Crystal; Symmetry; Method; Remark; Energy relative to hcp [meV atom⁻¹]
Xe; Fm-3m; HSEsol; doubtful: it includes the strain energy of another functional's geometry; 0.03